First-principles data

crystal  symmetry  method  result
Nb  Fddd, #70  r2SCAN  unit-cell volume (8 atoms) 146.4 Å³
NiCu4Al5 intermetallic  P4/mmm, #123  PET-OMat-S (machine-learned potential)  unit-cell volume (Z = 1) 129.5 Å³
Cd2MgS2Se  Imm2, #44  r2SCAN  unit-cell volume (Z = 2) 307.2 Å³
anatase HfO2  -  SevenNet-0 (machine-learned potential)  unit-cell volume 170.8 Å³; number of formula units Z 4
Ta2VFe3 intermetallic  P6_3/mmc, #194  PBEsol  unit-cell volume 156.3 Å³; number of atoms in the cell 12
TlAgF2 (thallium silver fluoride)  Amm2, #38  r2SCAN  unit-cell volume 134.5 Å³; number of atoms in the cell 8
B9BaLiO15  R-3c, #167  RPBE  unit-cell volume (hexagonal axes) 1930 Å³; number of atoms in the cell 156
BaSr3Pt2I2  Pm  r2SCAN  unit-cell volume 270.9 Å³; number of formula units Z 1; volume per atom 33.86 Å³
Ti2Pt2AlP (titanium platinum aluminum phosphide)  R3m, #160  r2SCAN  unit-cell volume (hexagonal axes) 309.0 Å³; number of formula units Z 3; volume per atom 17.17 Å³
YRh3P (yttrium rhodium phosphide)  I4mm, #107  mBEEF  unit-cell volume (10 atoms) 161.7 Å³; volume per atom 16.17 Å³
Pd2SnWS4  I-42m  r2SCAN+rVV10  unit-cell volume (Z = 2) 331.2 Å³
Br8C10N2  P2_1/c, #14  HSE06+D3(BJ)  unit-cell volume 822.7 Å³; number of formula units Z 2; volume per atom 20.57 Å³
CuIrSiS4  Imma  PBEsol  unit-cell volume 456.2 Å³; number of atoms in the cell 28; volume per atom 16.29 Å³
V4AuInC2 (vanadium gold indium carbide)  P-6m2, #187  r2SCAN  unit-cell volume (8 atoms) 102.2 Å³
InGaAs2  P3m1  PBEsol  unit-cell volume 101.8 Å³; number of formula units Z 1; volume per atom 25.44 Å³
Ta3Ga2 intermetallic  P4/mbm, #127  PET-MAD-S 1.6 (machine-learned potential)  unit-cell volume (Z = 2) 165.1 Å³